r²SCAN+rVV10 shifted to the HSE06 gap gives TlYP2Se6 (#4) a calculated E_onset − Eg of 0.34 eV, an energy at which direct absorption first reaches 10 per micrometre of 2.87 eV, a direct-transition absorption coefficient α(589 nm) of 0.00 per μm and an ideal solar cell efficiency η (thickness L = 0.5 μm, direct absorption) of 11.9 %.
r²SCAN+rVV10 shifted to the HSE06 gap predicts that W3MoSe2S6 (#156) has a calculated E_onset − Eg of 0.90 eV, a direct-transition absorption coefficient α(589 nm) of 7.3 per μm and an ideal solar cell efficiency η (thickness L = 0.5 μm, direct absorption) of 11.9 %.
r²SCAN+rVV10 shifted to the HSE06 gap predicts that W3Te4Se2 (#156) has a calculated E_onset − Eg of 0.77 eV, an energy at which direct absorption first reaches 10 per micrometre of 1.80 eV, a direct-transition absorption coefficient α(589 nm) of 23 per μm and an ideal solar cell efficiency η (thickness L = 0.5 μm, direct absorption) of 11.3 %.
r²SCAN+U shifted to the HSE06 gap gives Sr2YCoO6 (#139) a calculated E_onset − Eg of 0.21 eV, an energy at which direct absorption first reaches 10 per micrometre of 2.43 eV, a direct-transition absorption coefficient α(589 nm) of 2.4 per μm and an ideal solar cell efficiency η (thickness L = 0.5 μm, direct absorption) of 19.5 %.
r²SCAN+rVV10 shifted to the HSE06 gap gives RbTlZrS3 (#11) a calculated E_onset − Eg of 0.21 eV, an energy at which direct absorption first reaches 10 per micrometre of 2.80 eV, a direct-transition absorption coefficient α(589 nm) of 0.75 per μm and an ideal solar cell efficiency η (thickness L = 0.5 μm, direct absorption) of 18.1 %.
r²SCAN+rVV10 shifted to the HSE06 gap gives AgPdCl6 (#15) a calculated E_onset − Eg of 0.03 eV, an energy at which direct absorption first reaches 10 per micrometre of 1.35 eV, a direct-transition absorption coefficient α(589 nm) of 11 per μm and an ideal solar cell efficiency η (thickness L = 0.5 μm, direct absorption) of 29.9 %.
r²SCAN+rVV10 shifted to the HSE06 gap gives BaLaCuTe2Se (#63) a calculated E_onset − Eg of 0.64 eV, an energy at which direct absorption first reaches 10 per micrometre of 2.93 eV, a direct-transition absorption coefficient α(589 nm) of 1.5 per μm and an ideal solar cell efficiency η (thickness L = 0.5 μm, direct absorption) of 14.3 %.
r²SCAN+rVV10 shifted to the HSE06 gap predicts that SrNdCuSe3 (Cmcm) (remark: 4f levels left out) has a calculated E_onset − Eg of 0.61 eV, an energy at which direct absorption first reaches 10 per micrometre of 3.34 eV, a direct-transition absorption coefficient α(589 nm) of 0.13 per μm and an ideal solar cell efficiency η (thickness L = 0.5 μm, direct absorption) of 11.9 %.
r²SCAN shifted to the HSE06 gap predicts that Li4Np3S8 (#166) has a calculated E_onset − Eg of 0.15 eV, an energy at which direct absorption first reaches 10 per micrometre of 3.08 eV, a direct-transition absorption coefficient α(589 nm) of 0.00 per μm and an ideal solar cell efficiency η (thickness L = 0.5 μm, direct absorption) of 11.4 %.
r²SCAN shifted to the HSE06 gap gives Ba3B2N4 (#71) a calculated E_onset − Eg of 0.46 eV, a direct-transition absorption coefficient α(589 nm) of 0.00 per μm and an ideal solar cell efficiency η (thickness L = 0.5 μm, direct absorption) of 4.5 %.
r²SCAN+U shifted to the HSE06 gap predicts that NiVAsO6 (#163) has a calculated E_onset − Eg of 0.26 eV, an energy at which direct absorption first reaches 10 per micrometre of 2.97 eV, a direct-transition absorption coefficient α(589 nm) of 0.00 per μm and an ideal solar cell efficiency η (thickness L = 0.5 μm, direct absorption) of 6.5 %.
r²SCAN+rVV10 shifted to the HSE06 gap gives K4InI5 (#139) a calculated E_onset − Eg of 0.00 eV, an energy at which direct absorption first reaches 10 per micrometre of 3.42 eV, a direct-transition absorption coefficient α(589 nm) of 0.00 per μm and an ideal solar cell efficiency η (thickness L = 0.5 μm, direct absorption) of 12.5 %.
r²SCAN+U shifted to the HSE06 gap gives AgFe2Mo3O12 (#2) a calculated E_onset − Eg of 0.04 eV, an energy at which direct absorption first reaches 10 per micrometre of 3.99 eV, a direct-transition absorption coefficient α(589 nm) of 0.53 per μm and an ideal solar cell efficiency η (thickness L = 0.5 μm, direct absorption) of 15.6 %.
r²SCAN+rVV10 shifted to the HSE06 gap predicts that Tl4Sb2S5 (#8) has a calculated E_onset − Eg of 0.44 eV, an energy at which direct absorption first reaches 10 per micrometre of 2.50 eV, a direct-transition absorption coefficient α(589 nm) of 6.2 per μm and an ideal solar cell efficiency η (thickness L = 0.5 μm, direct absorption) of 18.8 %.
r²SCAN+rVV10 shifted to the HSE06 gap gives Cs3MoSe3 (C2/m) a calculated E_onset − Eg of 0.17 eV, an energy at which direct absorption first reaches 10 per micrometre of 1.88 eV, a direct-transition absorption coefficient α(589 nm) of 3.6 per μm and an ideal solar cell efficiency η (thickness L = 0.5 μm, direct absorption) of 21.4 %.
r²SCAN+U+rVV10 shifted to the HSE06 gap gives FeZrI6 (#162) a calculated E_onset − Eg of 0.27 eV, an energy at which direct absorption first reaches 10 per micrometre of 2.96 eV, a direct-transition absorption coefficient α(589 nm) of 0.00 per μm and an ideal solar cell efficiency η (thickness L = 0.5 μm, direct absorption) of 6.3 %.
r²SCAN+rVV10 shifted to the HSE06 gap gives Rb2LiGaBi2 (#72) a calculated E_onset − Eg of 0.32 eV, an energy at which direct absorption first reaches 10 per micrometre of 1.44 eV, a direct-transition absorption coefficient α(589 nm) of 28 per μm and an ideal solar cell efficiency η (thickness L = 0.5 μm, direct absorption) of 20.9 %.
r²SCAN shifted to the HSE06 gap gives CaBiO3 (#146) a calculated E_onset − Eg of 0.53 eV, an energy at which direct absorption first reaches 10 per micrometre of 2.30 eV, a direct-transition absorption coefficient α(589 nm) of 0.00 per μm and an ideal solar cell efficiency η (thickness L = 0.5 μm, direct absorption) of 12.0 %.
r²SCAN+rVV10 shifted to the HSE06 gap gives K2CaUTe4 (#10) a calculated E_onset − Eg of 0.44 eV, an energy at which direct absorption first reaches 10 per micrometre of 2.66 eV, a direct-transition absorption coefficient α(589 nm) of 0.41 per μm and an ideal solar cell efficiency η (thickness L = 0.5 μm, direct absorption) of 14.6 %.
r²SCAN shifted to the HSE06 gap predicts that K2Ac2IrO7 (#167) has a calculated E_onset − Eg of 0.12 eV, an energy at which direct absorption first reaches 10 per micrometre of 2.21 eV, a direct-transition absorption coefficient α(589 nm) of 1.9 per μm and an ideal solar cell efficiency η (thickness L = 0.5 μm, direct absorption) of 20.8 %.
r²SCAN+rVV10 shifted to the HSE06 gap predicts that Cs4AgBr2Cl (#10) has a calculated E_onset − Eg of 0.10 eV, an energy at which direct absorption first reaches 10 per micrometre of 2.77 eV, a direct-transition absorption coefficient α(589 nm) of 0.00 per μm and an ideal solar cell efficiency η (thickness L = 0.5 μm, direct absorption) of 8.1 %.
r²SCAN+rVV10 shifted to the HSE06 gap gives TlRhO2 (#11) a calculated E_onset − Eg of 0.45 eV, an energy at which direct absorption first reaches 10 per micrometre of 1.87 eV, a direct-transition absorption coefficient α(589 nm) of 21 per μm and an ideal solar cell efficiency η (thickness L = 0.5 μm, direct absorption) of 18.9 %.
r²SCAN+rVV10 shifted to the HSE06 gap predicts that Fr5PaO5 (#12) has a calculated E_onset − Eg of 0.65 eV, an energy at which direct absorption first reaches 10 per micrometre of 4.68 eV, a direct-transition absorption coefficient α(589 nm) of 0.00 per μm and an ideal solar cell efficiency η (thickness L = 0.5 μm, direct absorption) of 5.9 %.
r²SCAN+rVV10 shifted to the HSE06 gap gives Rb8Au2O3 (C2/m) a calculated E_onset − Eg of 0.33 eV, an energy at which direct absorption first reaches 10 per micrometre of 2.38 eV, a direct-transition absorption coefficient α(589 nm) of 0.78 per μm and an ideal solar cell efficiency η (thickness L = 0.5 μm, direct absorption) of 17.3 %.
r²SCAN+rVV10 shifted to the HSE06 gap predicts that Ba3PN (#194) has a calculated E_onset − Eg of 0.24 eV, an energy at which direct absorption first reaches 10 per micrometre of 2.12 eV, a direct-transition absorption coefficient α(589 nm) of 9.5 per μm and an ideal solar cell efficiency η (thickness L = 0.5 μm, direct absorption) of 23.7 %.
r²SCAN shifted to the HSE06 gap gives CaBiO2At (#107) a calculated E_onset − Eg of 0.46 eV, an energy at which direct absorption first reaches 10 per micrometre of 3.27 eV, a direct-transition absorption coefficient α(589 nm) of 0.00 per μm and an ideal solar cell efficiency η (thickness L = 0.5 μm, direct absorption) of 11.8 %.
r²SCAN shifted to the HSE06 gap gives ZnSe (#160) a calculated E_onset − Eg of 0.04 eV, an energy at which direct absorption first reaches 10 per micrometre of 3.85 eV, a direct-transition absorption coefficient α(589 nm) of 0.00 per μm and an ideal solar cell efficiency η (thickness L = 0.5 μm, direct absorption) of 12.4 %.
r²SCAN+rVV10 shifted to the HSE06 gap gives NbOICl2 (C2) a calculated E_onset − Eg of 0.07 eV, an energy at which direct absorption first reaches 10 per micrometre of 2.47 eV, a direct-transition absorption coefficient α(589 nm) of 1.1 per μm and an ideal solar cell efficiency η (thickness L = 0.5 μm, direct absorption) of 19.3 %.
r²SCAN+U shifted to the HSE06 gap gives CaCmV2O6 (#7) a calculated E_onset − Eg of 0.15 eV, an energy at which direct absorption first reaches 10 per micrometre of 1.90 eV, a direct-transition absorption coefficient α(589 nm) of 53 per μm and an ideal solar cell efficiency η (thickness L = 0.5 μm, direct absorption) of 23.1 %.
r²SCAN shifted to the HSE06 gap gives CuAlTeS (#9) a calculated E_onset − Eg of 0.25 eV, an energy at which direct absorption first reaches 10 per micrometre of 3.30 eV, a direct-transition absorption coefficient α(589 nm) of 0.00 per μm and an ideal solar cell efficiency η (thickness L = 0.5 μm, direct absorption) of 9.0 %.
r²SCAN+rVV10 shifted to the HSE06 gap gives RbGd2AgS4 (Cmcm) a calculated E_onset − Eg of 0.33 eV, an energy at which direct absorption first reaches 10 per micrometre of 3.43 eV, a direct-transition absorption coefficient α(589 nm) of 0.00 per μm and an ideal solar cell efficiency η (thickness L = 0.5 μm, direct absorption) of 8.5 %.
r²SCAN shifted to the HSE06 gap+SOC predicts that LiNpTi2O8 (#12) has a calculated E_onset − Eg of 0.13 eV, an energy at which direct absorption first reaches 10 per micrometre of 3.44 eV, a direct-transition absorption coefficient α(589 nm) of 0.00 per μm and an ideal solar cell efficiency η (thickness L = 0.5 μm, direct absorption) of 12.4 %.